First-principles data

Calculations on a V2AlC/ZnTe (001) Schottky junction with r2SCAN with HSE06 band edges (remark: this method failed its lab check) yield an E_c − E_F at the interface of 1.17 eV and an E_F − E_v at the interface of 0.79 eV.
Calculations on a TiAl/InAlAs2 (001) Schottky junction with r2SCAN with HSE06 band edges (remark: this method failed a lab check: a barrier's change between two contacts on one III–V crystal; this method failed a lab check: a barrier's change between two nitrides or other such compounds on Si or Ge) yield an E_c − E_F at the interface of 0.47 eV and an E_F − E_v at the interface of 0.89 eV.